Computed values

r²SCAN run on Cr4ZnGeN2 (P-6m2, No. 187) finished: density of states at the Fermi energy = 0.54 per eV per atom
r²SCAN+U+rVV10 run on Tl3Co2Cl8 (C2/m, No. 12) finished: density of states at the Fermi energy = 0.37 per eV per atom